Simulation summary

HSE06 hybrid DFT predicts that Li₃Cd₂RuO₆ (No. 12) has a calculated least direct gap of 2.58 eV.
PET-MAD-S 1.6 (machine-learned potential) predicts that Al₅Zn (No. 187) has a lowest optical phonon at the zone centre (negative if imaginary) of 35.67 cm⁻¹.